With HSE06, we obtain for a neutral Sb vacancy in K3Ag3Sb2 (R-3m) (32-atom cell, from the pure elements) (remark: doubtful: it includes the strain energy of another functional's geometry) an E_f of 2.70 eV.

With r2SCAN, we obtain for a defect pair of a Si antisite on the N site and a N vacancy defect in β-silicon nitride a metastable trap level Et − Ev (-1/0) of 2.87 eV and a metastable trap level Et − Ev (-2/-1) of 3.07 eV.

With r²SCAN+rVV10, we obtain for 1L-WSeTe/1L-MoSe₂ an adhesion energy of 17.8 meV/Å^2, a d_interlayer of 3.73 Å and an interfacial dipole shift of -0.123 eV.

With r²SCAN+U, we obtain for triclinic BaLa₈CoSi₆O₂₆ (P1) a hole eff. mass (a direction) of 6.9 m_0.

With r2SCAN, we obtain for orthorhombic Sc-Ir-Ga compound Sc₃IrGa₅ (Amm2) a CIELAB lightness of 77, a color coordinate a* of 2, a b* value of 0.00 and a chroma C* of 2.

Calculations on La8Al2Ge (C2/m) with r2SCAN yield an imaginary part of the dielectric constant due to interband transitions at 0.5 eV of 86, an imaginary part of the dielectric constant due to interband transitions at 0.75 eV of 55, an imaginary part of the dielectric constant due to interband transitions at 1 eV of 44, an imaginary part of the dielectric constant due to interband transitions at 1.25 eV of 35, an imaginary part of the dielectric constant due to interband transitions at 1.5 eV of 32 and an imaginary part of the dielectric constant due to interband transitions at 2 eV of 24.

Calculations on monoclinic C₁₂H₆N₂S₄ (P2₁/c) with r²SCAN + spin-orbit coupling yield a valence-band spin splitting Δv of 0.00 meV, a valence-band spin-splitting coefficient α of 0.00 eV Å, a magnitude of the conduction-band spin splitting of 0.00 meV and a conduction band spin splitting parameter αc of 0.00 eV Å.

Calculations on Sc2S3 (R-3m) with HSE06+D3 yield a threshold energy for strong absorption (10 per micrometer) of 3.501 eV, a R at 589 nm of 19.71 %, a refractive index at a wavelength of 589 nm of 2.596, an Im(ñ) at 589 nm of 0.000, a refractive index at a wavelength of 193 nm of 1.996 and an Im(ñ) at 193 nm of 1.609.

With r2SCAN, we obtain for the (110) surface plane of cubic nickel copper silicide Ni₇CuSi₁₆ (Fm-3m) (no spin) a surface formation energy of 1.16 J/m2.

With HSE06, we obtain for trigonal strontium magnesium osmium oxide SrMgOsO₆ (P312) a calculated Eg of 2.37 eV.

Calculations on orthorhombic strontium magnesium germanide Sr₃MgGe₂ (Ibam) (at 600 K) with r2SCAN yield a frequency below which phonons contribute 50% of κL in 100 nm grains of 42 cm^-1 and a frequency below which phonons contribute 90% of κL in 100 nm grains of 129 cm^-1.

Calculations on tetragonal yttrium bismuth vanadium oxide YBiV₂O₈ (I-4m2) with r2SCAN yield an incompressibility of 131 GPa.

With PBEsol, we obtain for tetragonal Hf-V-Sn compound HfVSn (I4/mmm) a volume of 18.7 Å^3/atom.

Calculations on monoclinic aluminum gallium oxide Al₃GaO₄ (C2) (+1% biaxial strain in the (001) plane) with PBEsol yield a volume of 13.1 Å^3/atom.

With r2SCAN, we obtain for rhombohedral calcium nitride bromide (Ca₂NBr) (R-3m) (at 300 K) a κL along a of 6.3 W/(m·K), a κL,b of 6.3 W/(m·K) and a lattice thermal conductivity κl in the c direction of 3.5 W/(m·K).

Calculations on F-43m YPtSb(100) on P42/mnm MgTa2O6(100) with r²SCAN+rVV10 yield a work per unit area to separate the interface into two free surfaces of 1.04 J/m2, a d_min (film–substrate) of 2.09 Å and an interface dipole (ID) of -0.94 eV.

Calculations on tetragonal strontium silver oxide Sr₄Ag₂O (I4/mmm) with r2SCAN yield a spectral position of the reflectivity minimum of 450 nm and a reflectance at the local minimum of the reflection spectrum of 10 %.

With r2SCAN, we obtain for orthorhombic Y-Rh-Zn compound Y₅Rh₆Zn (Immm) a ρλ along the worst axis of 28.9 ×10⁻¹⁶ Ω m².

Calculations on trigonal RbCaSbCl₆ (P312) with HSE06+BSE yield an Eb^exc of the direct-exciton ground state of 1.190 eV, a lowest bright exciton energy of 3.278 eV and an index of refraction at 589 nm (excitons included) of 2.002.

With HSE06, we obtain for SrTeCl6 (R-3) a calculated smallest valence-to-conduction band separation at the same k-point of 3.77 eV, a calculated fundamental gap including spin–orbit effects of 3.48 eV and a calculated direct gap Eg,dir with spin-orbit coupling included of 3.48 eV.

With r2SCAN, we obtain for tetragonal W-Rh compound WRh₈ (I4/mmm) a shear modulus of 162 GPa, a Young's modulus of elasticity of 408 GPa, a transverse contraction ratio of 0.26, a crystal density of 13.4 g/cc, a B of 288 GPa and a Ranganathan–Ostoja-Starzewski anisotropy index of 0.38.

With r²SCAN+rVV10, we obtain for monoclinic C₁₆H₆O₈Pb₂ (C2/m) a bandgap pressure coefficient αP of -65.9 meV/GPa, a calculated hydrostatic deformation potential of the gap (dE_g/dlnV) of 2.03 eV, a calculated dE_g^dir/d ln V of 2.03 eV and a B of 30.8 GPa.

Calculations on orthorhombic barium cuprate (BaCuO₂) (Cmcm) with r2SCAN yield a zz component of the Ba electric-field-gradient tensor in its principal axis system of -13.5 ×10²¹ V/m², an electric field gradient asymmetry η at the barium nucleus of 0.53, an abs(CQ) for Ba of 77.1 MHz, a highest-frequency Ba NQR line of 40.3 MHz, a zz component of the Cu electric-field-gradient tensor in its principal axis system of -1.99 ×10²¹ V/m² and an electric field gradient asymmetry η at the copper nucleus of 0.68.

With r2SCAN, we obtain for rhombohedral potassium hexafluoroplatinate(V) (KPtF₆) (R-3) a Pt-5d N(EF) per eV per Pt atom of 2.74 and a F-2p N(EF) per eV per F atom of 0.54.